DFT results

PbMo₂O₁₁Se₂ in P1̄ was studied in r2SCAN+rVV10, where its cell volume V equals 465.6 Å³ and its number of formula units Z equals 2.
Ir₈K₅B₈ in I4/mmm was studied in r2SCAN+rVV10, where its unit cell volume equals 844.6 Å³, its number of atoms in the cell equals 42 and its volume per atom equals 20.11 Å³.
bcc metallic silver was studied in PBEsol, where its unit cell volume equals 33.52 Å³ and its number of atoms in the cell equals 2.
Within PBEsol, SnMgPb₂Se₂S₂ in Pm is found to have a conventional cell volume of 587.7 Å³ and a number of atoms in the cell of 24.
Cu₃K₂CsAs₂ in R3̄m was studied in r2SCAN, where its volume of the unit cell (hexagonal axes, Z = 3) equals 624.0 Å³.
Within r2SCAN, IrIn₂Na₂O₆ in C2/m is found to have a cell volume V (22 atoms) of 288.9 Å³.
Within PBE, tetragonal potassium tetrahydridoborate is found to have a volume of the unit cell of 150.7 Å³, a number of atoms in the cell of 12 and a volume per atom of 12.56 Å³.
Al₇GaP₂As₆ in Pm was studied in GFN1-xTB (tight binding), where its conventional cell volume equals 348.0 Å³ and its number of formula units Z equals 1.
Within r2SCAN+rVV10, BiAuCl6 in P-1 is found to have a volume of the conventional unit cell (32 atoms) of 846.1 Å³.
Within PBE, CoAgSnSb in Pmn21 is found to have a volume of the conventional unit cell (Z = 2) of 158.1 Å³.
Within PBEsol, Li2MnGeSe4 in I-42m is found to have a unit cell volume (Z = 2) of 369.4 Å³.
LaLu5Al2O12 in Cm was studied in SevenNet-0 (machine-learned potential), where its volume of the unit cell equals 516.5 Å³ and its number of formula units Z equals 2.